DFT results

Task: estimate the r²SCAN result for interstitial C in MnFe7 (I4/mmm).
Answer: binding energy (BE) of one additional C atom -0.25 eV, volume change on inserting one C atom 2.7 Å3 and total magnetic moment of the cell with one extra C atom relative to the pristine cell -2.38 Bohr magnetons

Task: estimate the r²SCAN result for CaSc₈SiS₁₀ (P1).
Answer: bulk elastic modulus 74 GPa

Q: What does r²SCAN give for Sc2CSe (R-3m)?
A: The reflectance (λ = 450 nm) is 38 %, the reflectance (λ = 550 nm) is 39 %, the reflectance (λ = 633 nm) is 40 % and the reflectance (λ = 650 nm) is 40 %.

Q: What does r²SCAN give for BaPtGe2Si (I4mm)?
A: The L* value is 74, the CIELAB a* (+ red, − green) is 3, the yellowness (b*) is -2 and the chroma (C*ab) is 4.

Q: What does LDA give for RbCdBiF6 (P312)?
A: The calculated E_gap is 4.38 eV.

Task: estimate the r²SCAN result for CuHg₂InS₄ (Pmn2₁).
Answer: mean Bader atomic volume of copper 14.3 Å3, mean Bader atomic volume of mercury 25.0 Å3, mean Bader atomic volume of indium 19.3 Å3 and mean Bader atomic volume of sulfur 26.2 Å3

Task: estimate the r²SCAN result for Ca₄CuAg (C2/c).
Answer: reflectance (λ = 450 nm) 63 %, reflectance (λ = 550 nm) 74 %, reflectance (λ = 633 nm) 75 % and reflectance (λ = 650 nm) 75 %

Q: What does r2SCAN+rVV10 give for C7H8O9PbS (P-1)?
A: The ratio of bulk to shear moduli (K/G) is 2.69, the longitudinal sound velocity is 3.70 km s⁻¹, the transverse acoustic velocity is 1.84 km s⁻¹, the mean sound speed is 2.07 km s⁻¹, the Debye temperature TD is 288 K and the minimum lattice thermal conductivity κ_min is 0.90 W/(m·K).

Q: What does r2SCAN+rVV10 with HSE06 band edges give for SnTe(111) grown on MoSe₂(0001)?
A: The valence band step from MoSe₂ to SnTe is 1.11 eV and the conduction band step from MoSe₂ to SnTe is -0.0388 eV.

Task: estimate the PBEsol result for Cl replacing Se (ClSe) in K₂Sc₂Bi₂Se (I4/mmm) (1/5 substitution).
Answer: N(E) within ~0.4 eV of EF 0.340 states/eV per atom

Q: What does DD-r2SCANH give for GeBiTe₂Se (C2) (-0.5% equibiaxial strain in (001))?
A: The calculated direct gap Eg,dir is 0.872 eV.

Task: estimate the r²SCAN result for Sc₃Ni₄Ge₄ (Immm).
Answer: Fermi-level DOS projected onto Sc 3d orbitals (per eV per Sc atom) 0.58, Fermi-level DOS projected onto Ni 3d orbitals (per eV per Ni atom) 0.47, Fermi-level DOS projected onto Ge 4s orbitals (per eV per Ge atom) 0.015 and Fermi-level DOS projected onto Ge 4p orbitals (per eV per Ge atom) 0.26